1. CaNiAl9 [P63/mmc]: r2SCAN plasma energy ħω_p 4.7 eV, Fermi-surface rms of the electron group velocity 0.73 ×10⁶ m/s, logarithmic average phonon frequency ω_log 19 meV, Allen–Dynes root-mean-square phonon frequency ω2 26 meV, product λ⟨ω²⟩ of electron-phonon coupling strength and mean-square phonon energy 230 meV², energy below which phonons contribute 50% of the EPC constant λ 21 meV